DFT (PBE) gives TaGe (space group No. 194) a cell volume V (4 atoms) of 88.79 Å³ and a volume per atom of 22.20 Å³.

rev-vdW-DF2 predicts that PbH4 (space group No. 15) has a unit-cell volume of 316.8 Å³ and a number of formula units Z of 4.